Computed values

crystal & method & remark & theoretical optical band gap Eg from the Tauc plot [eV] & refractive index at a wavelength of 633 nm \\
\hline
melt-quenched amorphous Al₁₁.₃Si₈.₈Ti₈.₁Hf₇O₆₄.₈ & r2SCAN with HSE06's shift & a learned potential made the glass & 4.332 & 1.869 \\
melt-quenched amorphous Hf₁₆.₇Ta₁₄.₂O₆₉ & r2SCAN with HSE06's shift & a learned potential made the glass & 4.804 & 2.135 \\